Calculated properties

Within r²SCAN, SrLaAuSn [F-43m] is found to have an abs. cross section per particle volume (small sphere in water, 400–700 nm) of 21 μm²/μm³ and an abs. cross section per particle volume (small sphere in water, 700–1350 nm) of 5.9 μm²/μm³.

Within r²SCAN, La5Fe2Cu [I4/mcm] is found to have a copper 3d occupation number per atom of 9.7 and an occupied Cu 3d band center relative to the Fermi level of -3.01 eV.

The (2-21) surface plane of Ti4Ir3 [P-1] was studied in r²SCAN, where its surface energy equals 1.97 J/m^2.

Within r²SCAN, TiNb14V [P4/mmm] is found to have a titanium 3d occupation number per atom of 2.8, an occupied Ti 3d band center relative to the Fermi level of -1.18 eV, a niobium 4d occupation number per atom of 4.3, an occupied Nb 4d band center relative to the Fermi level of -1.68 eV, a vanadium 3d occupation number per atom of 3.7 and an occupied V 3d band center relative to the Fermi level of -1.44 eV.

Within r²SCAN, Li3Ti3V5Co8Si8 [R3m] is found to have a density ρ of 5.55 g/cc and a formation energy with respect to competing phases of 23 meV per atom.

Within r2SCAN+rVV10, MgTe [F-43m] is found to have a first-neighbor distance r(Mg–Te) of 2.79 Å.

Within r2SCAN+SOC, Ag(XeF2)2(PF6) [I4/mcm] is found to have an intrinsic Seebeck coefficient at 900 K with DOS scattering of 340 μV K⁻¹.

Within r2SCAN+rVV10, Rb2CoFeSe4 [Fddd] is found to have a maximum ρλ over the transport axes of 147 ×10⁻¹⁶ Ω m² and a degree of spin polarization of the current of 100 %.

KNaHg2Br6 [R-3] was studied in r2SCAN+rVV10, where its unsigned quadrupole coupling constant (QCC) of Na equals 0.258 MHz, its position of the highest-frequency peak in the sodium NQR spectrum equals 0.129 MHz, its V_zz(Br) equals 37.8 ×10²¹ V/m², its Br quadrupolar asymmetry parameter η_Q equals 0.12, its unsigned quadrupole coupling constant (QCC) of Br equals 282 MHz and its position of the highest-frequency peak in the bromine NQR spectrum equals 141 MHz.

Within r²SCAN, the (010) surface of PrSiP3 [Pna21] (ending in P over Si2P) is found to have a surface relaxation Δz of the outer P atoms (relative to the slab center, outward positive) of 0.16 Å.

Ge substituting for O (6-fold site) in SrRuO3 [I4/mcm] (1 in 24) was studied in r²SCAN, where its cell length a equals 5.536 Å, its unit-cell parameter c equals 8.228 Å, its average nearest-neighbor distance at the 2-coordinate dopant site equals 2.132 Å and its atomic volume change ΔΩ/Ω_0 equals 3.950 %.

The (10-10) surface plane of Pb6SiO8 [P63mc] was studied in r²SCAN, where its surface IP equals 5.14 eV.

Within r²SCAN, Ti4CoNiAs2 [Pm] is found to have a Ti 3d partial density of states at the Fermi level per eV per Ti atom of 0.84, a Co 3d partial density of states at the Fermi level per eV per Co atom of 0.48, a Ni 3d partial density of states at the Fermi level per eV per Ni atom of 0.35, an As 4s partial density of states at the Fermi level per eV per As atom of 0.006 and an As 4p partial density of states at the Fermi level per eV per As atom of 0.079.

AgAlSiS4 [I-4] (temp. 300 K) was studied in r²SCAN, where its 50% quantile of the κ_L-weighted phonon frequency distribution equals 26 cm^-1 and its 90% quantile of the κ_L-weighted phonon frequency distribution equals 124 cm^-1.

Within r²SCAN, a Ga_As center (8-fold site) in V3As2 [P4/m] (sublattice concentration 1/16) (remark: doubtful) is found to have a cell length a of 9.551 Å, a unit-cell parameter c of 3.293 Å, an average nearest-neighbor distance at the 8-coordinate dopant site of 2.648 Å and an atomic volume change ΔΩ/Ω_0 of -0.365 %.

Within r2SCAN with HSE06 band edges, a H_i center in CuGa2AsS2 [I-4m2] (growth conditions giving the lowest defect formation energy) is found to have an E_f(q = +1, E_F = E_VBM) of 1.05 eV and an E_f(q = -1, E_F = E_VBM) of 3.08 eV.

Sn3Si2C [Cm] was studied in HSE, where its calculated band-gap energy equals 0.00 eV.

Within r²SCAN, Ti5NiN [Cmcm] is found to have a total magnetic moment per atom of 0.00 μB/atom.

GeSi8C [R3m] (under an applied pressure of 4 GPa) was studied in MACE-MPA-0 (machine-learned potential), where its atomic volume equals 18.0 Å3/atom.

Within r²SCAN, LaCu2Si [R-3m] is found to have an unsigned quadrupole coupling constant (QCC) of Cu of 24.1 MHz, a position of the highest-frequency peak in the copper NQR spectrum of 12.1 MHz, a V_zz(Si) of 0.27 ×10²¹ V/m² and a Si quadrupolar asymmetry parameter η_Q of 0.00.

Sr2CrO3H [Immm] was studied in r²SCAN (remark: not the ground state), where its density ρ equals 5.130 g/cc, its nearest-neighbor distance averaged over all atoms equals 2.074 Å, its cell length a equals 3.583 Å, its cell length b equals 3.911 Å, its unit-cell parameter c equals 12.77 Å and its mean bond length between the Cr site and its 6 nearest neighbours equals 1.915 Å.

Within GGA-PBEsol, Zr5Sn3O [P63/mcm] is found to have a ΔH_f of -1.14 eV atom⁻¹.

A Sb_Sn center in CdSnAsP [I212121] (growth conditions giving the lowest defect formation energy) was studied in r2SCAN+rVV10 with HSE06 band edges, where its defect formation energy at mid-gap equals 0.71 eV.

BaAgBiSe3 [P21/m] was studied in r2SCAN+rVV10 shifted to the HSE06 gap, where its calculated E_onset − E_g equals 0.64 eV, its threshold energy for direct absorption of 10 per micrometer equals 2.75 eV, its absorption coefficient at 589 nm from direct transitions equals 0.84 per μm and its limiting efficiency of a 0.5-micrometre-thick solar cell based on the direct absorption spectrum equals 16.5 %.

Bi2CoPdO5 [P2/m] was studied in r2SCAN+U, where its density ρ equals 8.68 g/cc and its formation energy with respect to competing phases equals 121 meV per atom.

Ba2BiNbO6 [R-3] was studied in r²SCAN, where its electron Fröhlich parameter α_e equals 2.06, its electron polaron binding energy equals 146 meV, its polaron effective mass m*_p (electron) equals 0.92 m_e and its average longitudinal optical (LO) phonon energy equals 69 meV.

Within r²SCAN, MgCu2Zn2 [R-3m] is found to have a Cu 3d partial density of states at the Fermi level per eV per Cu atom of 0.051 and a Zn 3d partial density of states at the Fermi level per eV per Zn atom of 0.004.

Within r2SCAN+rVV10, Tb6NiBr10 [P-1] is found to have a C44 of 14.3 GPa, a C55 of 13.2 GPa, a C66 of 13.7 GPa, a C14 of 1.0 GPa, a C15 of 0.7 GPa and a C16 of -0.7 GPa.

ScTi2Sb [Cmcm] was studied in r²SCAN, where its total magnetic moment per atom equals 0.00 μB/atom.

Within r²SCAN, Sc2Se3 [C2/m] is found to have an average on-site IFC (Sc) of 115 N/m and an average on-site IFC (Se) of 105 N/m.

Within r2SCAN+rVV10 with HSE06 band edges, a substitutional vanadium impurity at the Ba site in ordered BaSe0.25S0.75 [Cmmm] (Wyckoff 4j, x = 0, y = 0.25, z = 0.5) is found to have a ZPL position for hole capture by a center of charge 0 of 1.75 eV, a lattice reorganization energy λ (h⁺ capture, initial q = 0) of 0.92 eV, an average phonon energy ⟨ħω⟩ for hole trapping at a defect of charge 0 of 22 meV, a Huang–Rhys factor (lower bound) for hole capture in the 0 charge state of 41.7, a classical NMP hole-capture barrier (initial charge state 0) of 0.19 eV and an emission peak energy for radiative hole capture in charge state 0 of 0.83 eV.

Ti5WAu2 [P-4m2] was studied in mBEEF, where its DOS within ~0.2 eV of E_F equals 0.721 states/eV per atom.